DFT-r2SCAN predicts that CaLa2Rh4Sn3 (P-4m2) has an electrons per atom (filled shells, La 5d) of 2.0, a band centre from the Fermi level (filled shells, La 5d) of -2.29 eV, an electrons per atom (filled shells, La 4f) of 0.2, a band centre from the Fermi level (filled shells, La 4f) of -1.67 eV, an electrons per atom (filled shells, Rh 4d) of 8.5 and a band centre from the Fermi level (filled shells, Rh 4d) of -2.29 eV.
DFT-r2SCAN predicts that CaGe7N10 (Pc, #7) has an electrons per atom (filled shells, Ge 4s) of 0.8, a band centre from the valence band top (filled shells, Ge 4s) of -9.93 eV, an electrons per atom (filled shells, Ge 4p) of 1.2, a band centre from the valence band top (filled shells, Ge 4p) of -4.42 eV, an electrons per atom (filled shells, N 2p) of 4.4 and a band centre from the valence band top (filled shells, N 2p) of -2.97 eV.
r2SCAN+U predicts that LiMn2Fe2(PO4)4 (Pm, #6) has an electrons per atom (filled shells, O 2p) of 5.1 and a band centre from the valence band top (filled shells, O 2p) of -4.56 eV.
DFT-r2SCAN gives Sc5Sn3As (P63/mcm, #193) an electrons per atom (filled shells, Sc 3d) of 1.9, a band centre from the Fermi level (filled shells, Sc 3d) of -1.80 eV, an electrons per atom (filled shells, Sn 5s) of 1.4, a band centre from the Fermi level (filled shells, Sn 5s) of -7.59 eV, an electrons per atom (filled shells, Sn 5p) of 3.3 and a band centre from the Fermi level (filled shells, Sn 5p) of -2.30 eV.
DFT-r2SCAN gives YIrGe (Pnma, #62) an electrons per atom (filled shells, Ge 4p) of 2.9 and a band centre from the Fermi level (filled shells, Ge 4p) of -3.60 eV.
r2SCAN+U gives Bi2NpMoO8 (C2/m) an electrons per atom (filled shells, Bi 6s) of 1.8, a band centre from the valence band top (filled shells, Bi 6s) of -8.68 eV, an electrons per atom (filled shells, Bi 6p) of 1.2, a band centre from the valence band top (filled shells, Bi 6p) of -4.87 eV, an electrons per atom (filled shells, Np 6d) of 1.6 and a band centre from the valence band top (filled shells, Np 6d) of -4.70 eV.
DFT-r2SCAN gives SrAgGa2 (R-3m, #166) an electrons per atom (filled shells, Ag 4d) of 9.7, a band centre from the Fermi level (filled shells, Ag 4d) of -5.24 eV, an electrons per atom (filled shells, Ga 4s) of 1.4, a band centre from the Fermi level (filled shells, Ga 4s) of -5.83 eV, an electrons per atom (filled shells, Ga 4p) of 2.5 and a band centre from the Fermi level (filled shells, Ga 4p) of -2.18 eV.
DFT-r2SCAN gives Y3Cu2Ge3 (Cmcm, #63) an electrons per atom (filled shells, Y 4d) of 2.1, a band centre from the Fermi level (filled shells, Y 4d) of -2.43 eV, an electrons per atom (filled shells, Cu 3d) of 9.7, a band centre from the Fermi level (filled shells, Cu 3d) of -3.56 eV, an electrons per atom (filled shells, Ge 4s) of 1.4 and a band centre from the Fermi level (filled shells, Ge 4s) of -8.96 eV.